Simulation summary

When Pm-3m FeCo(110) on Ia-3 Lu2O3(110) is calculated with r2SCAN+rVV10, the shortest distance across the interface is 1.96 angstrom and the interface dipole Δ is 2.39 eV.